Simulation summary

With PBEsol, we obtain for Sn5Si4C3 [No. 6] a unit-cell volume of 240.8 Å³ and a number of atoms in the cell of 12.

With PBEsol, we obtain for HfSnW2O10 [No. 6] a unit-cell volume (14 atoms) of 179.1 Å³.

With PBE, we obtain for body-centered cubic gold a unit-cell volume of 36.01 Å³, a number of atoms in the cell of 2 and a volume per atom of 18.01 Å³.

With r²SCAN+rVV10, we obtain for YTaPb [P4/nmm] a unit-cell volume (6 atoms) of 144.5 Å³.

With PBE, we obtain for HgS (mercury sulfide) [No. 154] (remark: doubtful) a unit-cell volume (6 atoms) of 168.3 Å³ and a volume per atom of 28.04 Å³.

Calculations on Ba2Pd4AuBi3 [No. 115] with optPBE-vdW yield a unit-cell volume of 263.8 Å³ and a number of formula units Z of 1.

Calculations on Heusler Fe2TiSn [No. 225] with r²SCAN yield a unit-cell volume (16 atoms) of 230.7 Å³.

With r²SCAN, we obtain for BaSr2CoSi2O8 [No. 164] a unit-cell volume (Z = 1) of 184.3 Å³.

Calculations on NiAs-type palladium antimonide with LDA yield a unit-cell volume (Z = 2) of 78.55 Å³.

With HSE06, we obtain for CsRbThPbS4 [No. 10] a unit-cell volume (8 atoms) of 249.7 Å³.

With r²SCAN, we obtain for Zr4O5N2 [No. 9] a unit-cell volume (88 atoms) of 1062 Å³.

With PBEsol, we obtain for CoNi2Ge6 [No. 139] a unit-cell volume (18 atoms) of 268.5 Å³.

Calculations on NpB2 (neptunium diboride) [No. 191] with HSE06 yield a unit-cell volume of 36.10 Å³, a number of atoms in the cell of 3 and a volume per atom of 12.03 Å³.

With LDA, we obtain for BaYSe2F [No. 123] a unit-cell volume of 127.6 Å³ and a number of atoms in the cell of 5.

With optB86b-vdW, we obtain for Ta5Se8 [P-3m1] a unit-cell volume (13 atoms) of 270.8 Å³ and a volume per atom of 20.83 Å³.

Calculations on Rb2LiAlH6 [No. 164] with r²SCAN yield a unit-cell volume (Z = 1) of 145.5 Å³.